amorphous Fe56Co25B14Zr5 by r²SCAN (remark: a learned potential made the glass) -> vibrational entropy at 300 K 3.21 k_B per atom, zero-point energy 44.4 meV/atom
amorphous Si62H24N7O7 at 2.322 g/cm³ by r2SCAN+rVV10 (remark: a learned potential made the glass) -> vibrational entropy at 300 K 1.80 k_B per atom, zero-point energy 109 meV/atom
amorphous As30Ge24S26Se20 by r2SCAN+rVV10 (remark: a learned potential made the glass) -> vibrational entropy at 300 K 4.31 k_B per atom, zero-point energy 33.4 meV/atom
amorphous Al70Sr30 oxide by r2SCAN+rVV10 (remark: a learned potential made the glass) -> vibrational entropy at 300 K 2.09 k_B per atom, zero-point energy 79.9 meV/atom
melt-quenched amorphous La0.81Si0.19O1.595 by r2SCAN+rVV10 (remark: a learned potential made the glass) -> vibrational entropy at 300 K 2.92 k_B per atom, zero-point energy 59.6 meV/atom
melt-quenched amorphous Zn0.71Ge0.15W0.14O1.43 by r2SCAN+rVV10 (remark: a learned potential made the glass) -> vibrational entropy at 300 K 2.69 k_B per atom, zero-point energy 65.5 meV/atom
amorphous Zn36Sn31In20W13 oxide by r2SCAN+rVV10 (remark: a learned potential made the glass) -> vibrational entropy at 300 K 2.60 k_B per atom, zero-point energy 65.3 meV/atom
a-Al18B22Co55Sc5 by r²SCAN (remark: a learned potential made the glass) -> vibrational entropy at 300 K 2.75 k_B per atom, zero-point energy 53.8 meV/atom
glassy SiO₂-La₂O₃-ZrO₂-P₂O₅ (molar ratio 77.8:7.2:11.1:3.9) by r2SCAN+rVV10 (remark: a learned potential made the glass) -> vibrational entropy at 300 K 1.95 k_B per atom, zero-point energy 95.2 meV/atom
melt-quenched amorphous As21Ge15Se15Te49 by r2SCAN+rVV10 (remark: a learned potential made the glass) -> vibrational entropy at 300 K 5.47 k_B per atom, zero-point energy 22.3 meV/atom
melt-quenched amorphous As29Ge38Se33 by r2SCAN+rVV10 (remark: a learned potential made the glass) -> vibrational entropy at 300 K 4.59 k_B per atom, zero-point energy 28.4 meV/atom
a-Al0.625Cu0.25Fe0.125 by r²SCAN (remark: a learned potential made the glass; some cells are partly ordered) -> vibrational entropy at 300 K 3.34 k_B per atom, zero-point energy 41.3 meV/atom
melt-quenched amorphous Hf0.59Ge0.22Ta0.19O2.095 by r2SCAN+rVV10 (remark: a learned potential made the glass) -> vibrational entropy at 300 K 2.41 k_B per atom, zero-point energy 71.0 meV/atom
melt-quenched amorphous Hf0.58La0.21Ti0.21O1.895 by r2SCAN+rVV10 (remark: a learned potential made the glass) -> vibrational entropy at 300 K 2.51 k_B per atom, zero-point energy 65.8 meV/atom
amorphous In45Zn36Sn19 oxide by r2SCAN+rVV10 (remark: a learned potential made the glass) -> vibrational entropy at 300 K 2.67 k_B per atom, zero-point energy 60.9 meV/atom
melt-quenched amorphous Hf0.54Zr0.46OxNy (N/(N+O) = 0.33) by r2SCAN+rVV10 (remark: a learned potential made the glass) -> vibrational entropy at 300 K 2.41 k_B per atom, zero-point energy 67.7 meV/atom
melt-quenched amorphous Si–N (70 at.% Si and 30 at.% N, density 2.268 g/cm³) by r2SCAN+rVV10 (remark: a learned potential made the glass) -> vibrational entropy at 300 K 1.90 k_B per atom, zero-point energy 81.0 meV/atom
melt-quenched amorphous Sn0.65In0.28Ga0.07O1.825 by r2SCAN+rVV10 (remark: a learned potential made the glass) -> vibrational entropy at 300 K 2.44 k_B per atom, zero-point energy 67.0 meV/atom
amorphous C71H15Si14 at 2.812 g/cm³ by r2SCAN+rVV10 (remark: a learned potential made the glass; the glass is under strong stress) -> vibrational entropy at 300 K 0.730 k_B per atom, zero-point energy 172 meV/atom